Within vdW-DF3-opt1, Ba1 Bi2 Te4 (R3̄m) is found to have a volume of the conventional unit cell (hexagonal axes, Z = 3) of 761.9 Å³.
Within PET-OMAD-S (machine-learned potential), Al1 In1 Te2 (I4/mcm) is found to have a cell volume V of 462.5 Å³ and a number of formula units Z of 4.
Within PET-MAD-S 1.6 (machine-learned potential), S1 Se2 Sn3 (Immm) is found to have a unit cell volume (12 atoms) of 318.3 Å³.
Within PBE+D3(BJ), Al1 B3 N4 (P6̄m2) is found to have a volume of the unit cell of 81.74 Å³, a number of atoms in the cell of 8 and a volume per atom of 10.22 Å³.
Within DFT-HSE06, Rb2Sn2SbBi (P3m1) is found to have a unit cell volume (6 atoms) of 240.8 Å³.
Within DFT-r2SCAN, Al1 Fe9 (P4/nmm) is found to have a volume of the conventional unit cell of 239.0 Å³ and a number of formula units Z of 2.
Within DFT-r2SCAN, Au1 Cs5 Sn4 (I4̄) is found to have a conventional cell volume (20 atoms) of 988.6 Å³.
C2 Mo1 Ta2 V1 (P3m1) was studied in DFT-r2SCAN, where its volume of the unit cell equals 76.42 Å³, its number of formula units Z equals 1 and its volume per atom equals 12.74 Å³.
Within SevenNet-0 (machine-learned potential), Al1 Bi2 O6 Sc1 (P6̄m2) is found to have a unit cell volume of 140.5 Å³ and a number of formula units Z of 1.
Within DFT-r2SCAN, Cs2PdHgBr6 (I4/mmm) is found to have a unit cell volume of 695.8 Å³, a number of formula units Z of 2 and a volume per atom of 34.79 Å³.
Within OFR2, Cd1 Cu2 O3 (P2/m) is found to have a unit-cell volume of 69.39 Å³ and a number of formula units Z of 1.
Al2 O8 P1 V1 (C2) was studied in r2SCAN+U, where its unit cell volume (Z = 4) equals 798.7 Å³ and its volume per atom equals 16.64 Å³.